Computed values

Q: What does HSE06 hybrid DFT give for ZrAgGa<sub>2</sub> (P4/mmm) (+3% biaxial strain in the (001) plane)?
A: The lowest optical phonon frequency at Γ (imaginary shown as negative) is 94.87 cm⁻¹.

Task: estimate the r2SCAN meta-GGA result for a self-trapped electron in BaHfF6 (Cmme).
Answer: E<sub>ST</sub> 1.53 eV, energy level below the conduction band minimum 3.22 eV, structural distortion energy ΔE<sub>dist</sub> 1.69 eV and activation energy for hopping 0.46 eV